Computed values

tetragonal ordered Ba0.8Sr0.2In in P4/mmm by r²SCAN → distance between the nearest strontium and indium atoms 3.52 Å, distance between the nearest barium and indium atoms 3.69 Å
tetragonal Zn4Cu2La in I4/mmm by r²SCAN → dNN(Zn–Zn) 2.54 Å, dNN(Cu–Cu) 2.56 Å, distance between the nearest lanthanum and zinc atoms 2.90 Å